DFT results

Calculations on K₄HfO₄(1 0 1) [#2] with r²SCAN yield a surface energy σ of 0.36 J/m2.

With TM, we obtain for the (100) surface of ScZrTaO6 [P42nm] (7.2 Å film) a surface EA of 4.06 eV.

With HSE, we obtain for Ni₂PtSe₆ [#12] a calculated energy band gap of 0.00 eV.

Calculations on MgZnGa₂ [#63] with r²SCAN yield an unscreened Drude plasma energy of 7.13 eV, a lowest unscreened intraband plasma energy over electric-field directions of 6.39 eV, a lowest plasmon energy of 13.44 eV, a −ε′/ε″ (633 nm) of 0.44, a percentage of solar radiation absorbed by an opaque slab of 25 % and a luminous transmittance of a 10 nm thick film of 8 %.

Calculations on bromine at the sulfur position in PtP₂S₆ [#5] (4c position, (x, y, z) = (0.24, -0.0, 0.76)) with r2SCAN+rVV10 with HSE06 band edges yield a spectral width of the emission at T = 300 K (h⁺ capture, initial q = 0) of 0.31 eV.

With r²SCAN, we obtain for SiGe [P-6m2] a lattice parameter a of 3.905 Å, a cell length c of 6.452 Å, a ρ_calc of 3.925 g/cm^3, a mean NN distance of 2.380 Å, a minimum first-shell distance around Si of 2.365 Å and a longest Si–X distance (X = first-shell neighbor) of 2.396 Å.

Calculations on orthorhombic BaNi₂P₄ with r2SCAN + spin-orbit coupling (remark: The undoped crystal's own electrons and holes change the coefficient by 10 μV/K or more up to 10²¹ per cm³ at 300 K, up to 10²¹ at 600 K and up to 10²¹ at 900 K, and the second set's often at heavier doping and lower temperature too. Those values hang on the overlap, and on giving electrons and holes the same relaxation time. r2SCAN can close a real gap. HSE06 gives these bands no gap) yield an intrinsic carrier concentration n_i at T = 300 K of 2.3e+21 cm^-3, an intrinsic carrier concentration n_i at T = 600 K of 2.4e+21 cm^-3 and an intrinsic carrier concentration n_i at T = 900 K of 2.5e+21 cm^-3.

With r²SCAN, we obtain for Mg₂Rh₃Ga₂ [#12] a L* (CIELAB colour) of 79, an a* of -3, a CIELAB b* of 6 and a CIELAB chroma C* of 7.

Calculations on electrons in the conduction band of HgGa₄As₄S [#160] with r2SCAN + spin-orbit coupling (remark: The undoped crystal's own electrons and holes change the coefficient by 10 μV/K or more up to 10¹⁸ per cm³ at 900 K, and the second set's often at heavier doping and lower temperature too. Those values hang on the gap, and on giving electrons and holes the same relaxation time. r2SCAN usually makes a gap too narrow. HSE06 gives these bands a gap of 1.01 eV) yield a maximum power factor divided by relaxation time at 300 K of 0.86 ×10¹⁰ W/(m K² s), a maximum power factor divided by relaxation time at 600 K of 2.3 ×10¹⁰ W/(m K² s) and a maximum power factor divided by relaxation time at 900 K of 6.4 ×10¹⁰ W/(m K² s).

With r²SCAN, we obtain for Rb₂Te₅ [#12] a formation energy from the elements of -0.65 eV per atom.

Calculations on In₃Ga₅O₁₂ [#230] with r²SCAN yield a second-order elastic constant C11 of 258 GPa, a second-order elastic constant C12 of 124 GPa and a second-order elastic constant C44 of 80.0 GPa.

With r2SCAN+U, we obtain for Ra₂DyCu₂CoO₇ [#47] an energy separation to the next valence band of the same spin of 0.00 eV.

With r²SCAN, we obtain for GdY₁₅O₂₄ [#5] an rms vibrational amplitude of Gd in the a direction at 298 K of 0.064 Å, a root-mean-square displacement of gadolinium atoms along b at 298 K of 0.062 Å, a Gd c-axis RMS displacement at 298 K of 0.062 Å, an rms vibrational amplitude of Y in the a direction at 298 K of 0.063 Å, a root-mean-square displacement of yttrium atoms along b at 298 K of 0.063 Å and an Y c-axis RMS displacement at 298 K of 0.063 Å.

With DD-RSH-CAM, we obtain for Sr on K's site in K2Te [Fm-3m] a (1+/0) thermodynamic transition level above the valence band edge of 4.09 eV and a (1+/0) thermodynamic transition level below the conduction band edge of 0.14 eV.

With r²SCAN, we obtain for Ba₅Co₂N₄ [#130] (temperature: 300) (remark: without scattering by spins) a lattice contribution to the thermal conductivity at 300 K, maximized over direction (Boltzmann equation, r2SCAN functional) of 1.18 W/(m K), a mean κ_lat at 300 K with no phonon–isotope scattering (r2SCAN phonon BTE) of 1.10 W/(m K), a r2SCAN phonon thermal conductivity in the a direction at 300 K from Boltzmann transport theory of 1.06 W/(m K), a r2SCAN lattice thermal conductivity κ_L in the b direction at 300 K from the phonon Boltzmann equation of 1.06 W/(m K) and a c-axis phonon thermal conductivity κ_ph at T = 300 K (Boltzmann transport equation, r²SCAN meta-GGA) of 1.18 W/(m K).

With r2SCAN + spin-orbit coupling, we obtain for O3-NaRhO₂ [#166] (remark: The undoped crystal's own electrons and holes change the coefficient by 10 μV/K or more up to 10¹⁸ per cm³ at 900 K, and the second set's often at heavier doping and lower temperature too. Those values hang on the gap, and on giving electrons and holes the same relaxation time. r2SCAN usually makes a gap too narrow. HSE06 gives these bands a gap of 3.22 eV; The holes are so heavy that they may hop rather than move in bands, which the calculation assumes) an undoped electrical conductivity over relaxation time at 900 K of 0.00093 ×10¹⁸ per Ω m s.

Calculations on Y₅Pt₂Au [#140] with r²SCAN yield an average partial charge on yttrium by Bader partitioning of 1.50 e, an average partial charge on platinum by Bader partitioning of -2.42 e and an average partial charge on gold by Bader partitioning of -2.55 e.

Calculations on electrons in the conduction band of chalcopyrite magnesium silicon arsenide with HSE06 + spin-orbit coupling yield a thermopower S with 1e+18 carriers/cm³ at 600 K of -456 uV/K, a thermopower S with 1e+19 carriers/cm³ at 600 K of -264 uV/K and a thermopower S with 1e+20 carriers/cm³ at 600 K of -124 uV/K.

Calculations on In₂AlPSb₂ [#8] with LDA yield a polycrystalline shear wave velocity of 2.383 km s⁻¹ and an elastic Debye temperature θ_D of 258.5 K.

With r2SCAN+rVV10, we obtain for HoYNBr₃ [#12] a nearest-neighbour Ho–N distance of 2.21 Å, a nearest-neighbour Y–N distance of 2.30 Å, a nearest-neighbour Ho–Br distance of 2.86 Å and a nearest-neighbour Y–Br distance of 2.93 Å.

Calculations on TaVWRu [P4mm] (-1.5% uniaxial strain along [110]) with PET-MAD-S 1.6 (machine-learned potential) yield a V/N of 15.1 Å3/atom.

With r2SCAN+U, we obtain for NiPtO₂ [#166] a second-order elastic constant C11 of 259 GPa, a second-order elastic constant C12 of 126 GPa, a second-order elastic constant C13 of 136 GPa, a second-order elastic constant C33 of 622 GPa, a second-order elastic constant C44 of 73.1 GPa and a second-order elastic constant C14 of -5.3 GPa.

Calculations on LaHgS₂ [#51] with MACE-MPA-0 (machine-learned potential) yield a lowest optical-branch frequency at the BZ center (negative for an imaginary mode) of -114.3 cm⁻¹.

With r²SCAN, we obtain for AuInTeSe [#1] (remark: doubtful) a harmonic mean of the directional hole effective masses of 1.117 m0.

With dielectric-dependent PBE0, we obtain for the a-Zr₀.₆Si₀.₄O₂/monolayer WS₂ insulator-semiconductor interface (remark: a learned potential made the glass; this method failed its lab check) a calculated insulator bandgap E_g of 6.727 eV.

Calculations on AgAl3As2Se2 [P-4m2] with r²SCAN yield a lowest optical-branch frequency at the BZ center (negative for an imaginary mode) of 37.58 cm⁻¹, a lattice thermal conductivity at 300 K, averaged over x, y and z of 2.811 W/(m K), a basal-plane (⊥ c) lattice thermal conductivity at T = 300 K of 3.740 W/(m K) and a directionally averaged lattice thermal conductivity at 300 K without isotope scattering of 2.830 W/(m K).

Calculations on PdPt2Ag [R-3m] with r²SCAN yield a volume dependence of the magnetic moment, ∂ln m/∂ln V of 0.42 and a modulus of hydrostatic compression of 199 GPa.

Calculations on Ca3SeC3 [Cmmm] (+1.5% uniaxial strain along [010]) with MS1 yield a V/N of 21.8 Å3/atom.

Calculations on CsNpTiS₄ [#2] with r2SCAN+rVV10 yield a total magnetic moment per atom of 0.00 μ_B/atom.

With r²SCAN, we obtain for Ca₂Pt₃Ge [#166] a formation energy from the elements of -1.00 eV per atom.

With r²SCAN, we obtain for Cr₂Hf₂C₃ [#12] an elastic Debye temperature θ_D of 554.1 K.

Calculations on TaNb2Te5 [C2/m] with r2SCAN+rVV10 yield a ρ_calc of 7.85 g/cm^3, an energy relative to competing phases of 22 meV per atom, a crystal binding energy relative to isolated atoms of 4.79 eV per atom and a DOS at E_F of 0.44 per eV per atom.